Zr3NiAs2 [Pnma], interstitial S by r²SCAN → binding energy of one added S atom 1.33 eV, volume that one added S atom takes up 21.2 Å³, change of the cell's net moment with one S atom added 0.00 μB